Computed values

- SrCaCoF6 (space group P-31c): r2SCAN+U electric field gradient Vzz at Sr -0.41 ×10²¹ V/m², asymmetry parameter of the electric field gradient at Sr 0.00, Sr quadrupolar coupling constant CQ (absolute value) 3.01 MHz, highest Sr NQR frequency 0.502 MHz, electric field gradient Vzz at Ca 2.58 ×10²¹ V/m², asymmetry parameter of the electric field gradient at Ca 0.00
- nickel palladium gallium fluoride (NiPdGaF6) (space group C2/c, monoclinic): r2SCAN+U electric field gradient Vzz at Ni 1.42 ×10²¹ V/m², asymmetry parameter of the electric field gradient at Ni 0.15, Ni quadrupolar coupling constant CQ (absolute value) 5.57 MHz, highest Ni NQR frequency 2.79 MHz, electric field gradient Vzz at Ga -3.94 ×10²¹ V/m², asymmetry parameter of the electric field gradient at Ga 0.46
- RaGd2PdO5 (space group P4/mbm): r2SCAN meta-GGA electric field gradient Vzz at Ra -20.6 ×10²¹ V/m², asymmetry parameter of the electric field gradient at Ra 0.00, electric field gradient Vzz at Gd 11.2 ×10²¹ V/m², asymmetry parameter of the electric field gradient at Gd 0.07, Gd quadrupolar coupling constant CQ (absolute value) 344 MHz, highest Gd NQR frequency 172 MHz
- gold aluminum telluride (AuAlTe2) (space group Cc, monoclinic): r2SCAN+rVV10 electric field gradient Vzz at Al 1.41 ×10²¹ V/m², asymmetry parameter of the electric field gradient at Al 0.49, Al quadrupolar coupling constant CQ (absolute value) 5.01 MHz, highest Al NQR frequency 1.44 MHz
- Sr6P2ON (space group C2/m, monoclinic): r2SCAN+rVV10 electric field gradient Vzz at P -0.84 ×10²¹ V/m², asymmetry parameter of the electric field gradient at P 0.45, electric field gradient Vzz at O 0.39 ×10²¹ V/m², asymmetry parameter of the electric field gradient at O 0.85, O quadrupolar coupling constant CQ (absolute value) 0.241 MHz, highest O NQR frequency 0.065 MHz
- titanium niobium carbide (TiNb3C4) (space group Cmmm, orthorhombic): r2SCAN meta-GGA electric field gradient Vzz at Ti -0.34 ×10²¹ V/m², asymmetry parameter of the electric field gradient at Ti 0.67, Ti quadrupolar coupling constant CQ (absolute value) 2.04 MHz, highest Ti NQR frequency 0.416 MHz
- TiPdCu intermetallic (space group I4mm, tetragonal): r2SCAN meta-GGA electric field gradient Vzz at Ti -0.07 ×10²¹ V/m², asymmetry parameter of the electric field gradient at Ti 0.00, Ti quadrupolar coupling constant CQ (absolute value) 0.388 MHz, highest Ti NQR frequency 0.083 MHz, electric field gradient Vzz at Pd -4.61 ×10²¹ V/m², asymmetry parameter of the electric field gradient at Pd 0.00
- VSiAs (space group P4/nmm, tetragonal): r2SCAN meta-GGA electric field gradient Vzz at As 2.06 ×10²¹ V/m², asymmetry parameter of the electric field gradient at As 0.00, As quadrupolar coupling constant CQ (absolute value) 15.5 MHz, highest As NQR frequency 7.75 MHz